Calculated properties

| Crystal | System | Method | SOC-corrected G₀W₀ bandgap (HSE06 starting point) [eV] | Exchange splitting of the conduction band minimum from G0W0 on top of HSE06 including spin-orbit coupling [eV] | Energy of the lowest unoccupied d state above the CBM (G0W0 on HSE06, with SOC) [eV] |
|---|---|---|---|---|---|
| rock-salt MnO | start: HSE06 | spin-polarised G₀W₀@HSE06 (with PBEsol+U's spin-orbit coupling added) | 3.71 | 0.00 | 2.02 |